Computed values

Within DFT (r2SCAN), CaMg2Au4Al intermetallic (R-3m, no. 166) is found to have an avg. Bader charge (Ca) of 1.43 e, an avg. Bader charge (Mg) of 1.59 e, an avg. Bader charge (Au) of -1.59 e and an avg. Bader charge (Al) of 1.75 e.